According to r2SCAN+U, NaNiIO6 in P312 has a unit-cell volume (Z = 1) of 109.4 Å³.
At the WC level, orthorhombic TiSiO4 (titanium orthosilicate) in Cmmm shows a unit-cell volume (Z = 2) of 110.1 Å³.
According to HSEsol, CsLaPo2 in R3m has a unit-cell volume (hexagonal axes, Z = 3) of 536.3 Å³ and a volume per atom of 44.69 Å³.
At the r2SCAN level, alpha-rhombohedral elemental boron shows a unit-cell volume (hexagonal axes, 36 atoms) of 259.9 Å³.
At the r2SCAN level, orthorhombic Lu3C2H in Immm shows a unit-cell volume of 178.4 Å³, a number of atoms in the cell of 12 and a volume per atom of 14.87 Å³.
According to r2SCAN+U, K2NiF4-type Sr2FeO4 has a unit-cell volume of 184.8 Å³ and a number of atoms in the cell of 14.
According to r2SCAN, trigonal AgPbSeI in P3m1 has a unit-cell volume (Z = 1) of 134.3 Å³.
At the SevenNet-l3i5 (machine-learned potential) level, tetragonal calcium aluminum telluride (CaAl2Te4) in P4/nbm shows a unit-cell volume (Z = 2) of 451.3 Å³.
At the optB86b-vdW level, hexagonal Ag5Zn intermetallic in P-6m2 shows a unit-cell volume of 100.4 Å³ and a number of formula units Z of 1.
At the PET-OMat-S (machine-learned potential) level, hexagonal Hf2Mn2Al3 intermetallic in P6/mmm (remark: not the ground state) shows a unit-cell volume (7 atoms) of 114.2 Å³ and a volume per atom of 16.31 Å³.
At the r2SCAN level, ZrNbCu2 in Amm2 shows a unit-cell volume of 128.8 Å³, a number of atoms in the cell of 8 and a volume per atom of 16.10 Å³.
At the HSE06 level, GeS2 in P3121 shows a unit-cell volume (Z = 3) of 212.3 Å³.
At the HSE06 level, LiFeO2 in Pnnm shows a unit-cell volume of 69.12 Å³ and a number of atoms in the cell of 8.
According to WC, Ga3PAs2 in I-4m2 has a unit-cell volume (Z = 2) of 266.2 Å³.
According to r2SCAN, tetragonal RbCa2Ta3O10 (rubidium calcium tantalate) in P4/mmm has a unit-cell volume (16 atoms) of 230.1 Å³.
According to HSE06, orthorhombic cesium gold calcium telluride (CsAuCaTe2) in Cmme has a unit-cell volume of 827.4 Å³, a number of formula units Z of 4 and a volume per atom of 41.37 Å³.